Simulation summary

We ran r2SCAN meta-GGA on Zr3N4 (space group Fd-3m) and found that its bulk/shear modulus ratio is 2.38, its longitudinal sound velocity is 7.66 km s⁻¹, its transverse wave speed cT is 3.97 km s⁻¹, its average sound speed v_avg is 4.45 km s⁻¹, its ΘD is 555 K and its κph,min is 1.5 W m⁻¹ K⁻¹. We ran r2SCAN meta-GGA on RbPu2O7 (space group Imma) and found that its me*[010] is 1.3 m_0, its electron effective mass along the c axis is 7.1 m_0 and its effective electron mass in the a direction is 18 m_0. When the interface of Ga₀.₅In₀.₅As with In₀.₃₁₂₅Al₀.₂₅Ga₀.₄₃₇₅As₀.₇₅Sb₀.₂₅ on a (001) InP substrate is calculated with HSE06 + spin-orbit coupling, the barrier height for electrons going from Ga0.5In0.5As to In0.3125Al0.25Ga0.4375As0.75Sb0.25 is 0.329 eV, the barrier height for holes going from Ga0.5In0.5As to In0.3125Al0.25Ga0.4375As0.75Sb0.25 is -0.150 eV, the calculated band gap Eg of Ga0.5In0.5As is 0.652 eV and the calculated band gap Eg of In₀.₃₁₂₅Al₀.₂₅Ga₀.₄₃₇₅As₀.₇₅Sb₀.₂₅ is 0.832 eV. We ran r2SCAN meta-GGA on Bi3O4Br (space group Pnna) and found that its average Bader volume per Bi atom is 21.1 Å^3, its average Bader volume per O atom is 15.0 Å^3 and its average Bader volume per Br atom is 35.7 Å^3. When Be₂Ta (space group No. 191) is calculated with LAK, the formation energy from the elements is -0.26 eV/atom. When the Cd₂STe (010) surface (space group No. 26) (22.5 Å thick) is calculated with HISS+SOC, the surface ionization potential (IP) is 5.87 eV. When FrCr3S5 (space group C2/m) is calculated with r²SCAN shifted to the HSE06 gap, the na(589 nm) is 3.18, the refractive index n for 589 nm light polarised normal to (001) is 3.30 and the refractive index at 589 nm for light polarized along b is 3.50. We ran r2SCAN meta-GGA on Cu₃O₂ (space group No. 166) and found that its modulus of rigidity is 12.4 GPa, its modulus of elasticity in tension is 34.6 GPa, its negative ratio of transverse to axial strain is 0.40, its density is 5.89 g/cc, its bulk modulus is 54.9 GPa and its universal anisotropic index is 1.0. We ran r2SCAN meta-GGA on CaCoRuAs₂ (space group No. 119) and found that its electric field gradient (EFG) Vzz at calcium nuclei is -1.09 ×10²¹ V/m², its quadrupole asymmetry parameter for calcium is 0.00, its abs(CQ) for Ca is 1.08 MHz, its Ca NQR frequency ν_NQR (highest line) is 0.231 MHz, its electric field gradient (EFG) Vzz at cobalt nuclei is -1.09 ×10²¹ V/m² and its quadrupole asymmetry parameter for cobalt is 0.00. We ran r²SCAN+U on CeMn2Ge4O12 (space group P4/nbm) and found that its E_above_hull is 0.0 meV atom⁻¹ and its density is 5.08 g/cc. We ran r²SCAN+U on CaMnTeO₆ (space group No. 163) and found that its average spin moment ms per Mn site including the moments it induces is 3 μ_B. When InGaAlP₃ (space group No. 44) is calculated with DFT (PBEsol), the ε(0) is 12.4. We ran r²SCAN+rVV10 on a cubic GaP(110)/rhombohedral Bi₂Te₂S(0001) stack and found that its interface separation energy is 0.277 J m-2, its minimum atom–atom distance between film and substrate is 3.51 Å and its interface dipole barrier is 0.226 eV. We ran r2SCAN meta-GGA on the BaCaMgF₆ (101̄2) surface (space group No. 163) (outermost layer F, subsurface 2 F, from the bulk band edges) and found that its surface ionization potential (IP) is 8.71 eV. We ran r²SCAN+U on CrRuTcO3F6 (space group P3c1) and found that its largest atom-resolved magnetic moment is 2.40 μ_B and its saturation magnetisation μ_0M_s is 0.00 T. We ran r²SCAN+rVV10 on TlNpBr₆ (space group No. 148) and found that its electron DOS effective mass is 3.4 m_0, its Nc at 300 K is 1.6e+20 per cm³, its splitting between the lowest CB and the next like-spin CB is 0.05 eV, its exchange splitting between the conduction band minima of the two spin channels is 1.01 eV, its mh is 1.6 m_0 and its mh* (DOS) is 1.0 m_0.